Simulation summary

formula & symmetry & case & theory & result \\
\hline
InCsSb$_{2}$As$_{2}$ & C222$_{1}$ & temperature: 600, bands: hse06, carriers: electrons, doping: 19 & AMSET without the carriers' screening of phonons (r2SCAN's bands fitted to HSE06's, with spin-orbit coupling) & mobility of electrons at 600 K by AMSET 27 cm²/(V s); mobility of electrons at 600 K by AMSET along the second-best axis 27 cm²/(V s); share of polar phonons in the pure crystal's scattering of electrons at 600 K 92 %; rate at which polar phonons scatter electrons in the pure crystal at 600 K 103.6 per ps; mobility with 10¹⁹ electrons per cm³ at 600 K by AMSET 23 cm²/(V s); conductivity with 10¹⁹ electrons per cm³ at 600 K by AMSET 37 S/cm \\
GaY$_{3}$S$_{6}$ & Cmc2$_{1}$ & - & AMSET without the carriers' screening of phonons (r2SCAN's bands fitted to HSE06's, with spin-orbit coupling) & mobility of electrons at 600 K by AMSET 6 cm²/(V s); peak power factor with electrons at 600 K by AMSET 7.1 μW/(cm K²); Seebeck coefficient with 10¹⁹ electrons per cm³ at 600 K by AMSET -457 μV/K; peak figure of merit with electrons at 600 K for an assumed lattice 0.36; mobility of electrons at 600 K by AMSET along the second-best axis 5 cm²/(V s); rate at which polar phonons scatter electrons in the pure crystal at 600 K 301.3 per ps \\
chalcopyrite magnesium germanium phosphide & - & - & AMSET without the carriers' screening of phonons (r2SCAN's bands fitted to HSE06's, with spin-orbit coupling) & mobility of electrons at 600 K by AMSET 93 cm²/(V s); peak power factor with electrons at 600 K by AMSET 29.2 μW/(cm K²); Seebeck coefficient with 10¹⁹ electrons per cm³ at 600 K by AMSET -358 μV/K; peak figure of merit with electrons at 600 K for an assumed lattice 0.92; mobility of electrons at 600 K by AMSET along the second-best axis 88 cm²/(V s); rate at which polar phonons scatter electrons in the pure crystal at 600 K 42.3 per ps \\